First-principles data

compound & functional & result \\
\hline
YN(100) [Fm-3m] covered by AuZn(100) [Pm-3m] & r2SCAN+rVV10 & closest atomic contact across the interface 2.03 Å; dipole potential step across the interface 1.71 eV \\
SiO2(10-10) [P3_221] covered by InNbO4(010) [P2/c] & r2SCAN+rVV10 & closest atomic contact across the interface 1.69 Å \\
AlInP2(100) [P-4m2] [zincblende (110)] covered by IrSi(010) [Pnma] & r2SCAN+rVV10 & closest atomic contact across the interface 2.28 Å; dipole potential step across the interface 0.126 eV \\
I4mm Pb2ZrTiO6(100) [perovskite (110)] on Pca21 Bi2MoO6(100) & r2SCAN+rVV10 & closest atomic contact across the interface 1.91 Å \\
Ba2PdF6(100) [Cmce] covered by NbN(100) [Fm-3m] & r2SCAN+rVV10 & closest atomic contact across the interface 2.11 Å; dipole potential step across the interface -1.63 eV \\
P41212 SiO2(100) on F-43m LiZnN(110) & r2SCAN+rVV10 & closest atomic contact across the interface 1.70 Å \\
Ge(100) [Fd-3m] covered by MgGeP2(001) [I-42d] & r2SCAN+rVV10 & minimum atom–atom separation across the interface 2.37 Å \\
Fm-3m Pd(100) on Pm-3m PbTiO3(100) & r2SCAN+rVV10 & closest atomic contact across the interface 2.13 Å; dipole potential step across the interface 0.818 eV \\
Mg4Ta2O9(0001) [P-3c1] covered by HoTl(111) [Pm-3m] & r2SCAN+rVV10 & closest atomic contact across the interface 2.41 Å; dipole potential step across the interface 1.72 eV \\
ScF3(110) [Pm-3m] covered by TaS2(0001) [P6_3/mmc] & r2SCAN+rVV10 & closest atomic contact across the interface 2.94 Å; dipole potential step across the interface -0.939 eV \\
Pnma Ir2Si(001) on I4/mcm CsN3(100) & r2SCAN+rVV10 & closest atomic contact across the interface 2.11 Å; dipole potential step across the interface 2.47 eV \\
MgO(100) [Fm-3m] covered by VN(100) [Fm-3m] & r2SCAN+rVV10 & closest atomic contact across the interface 2.10 Å; dipole potential step across the interface 1.54 eV \\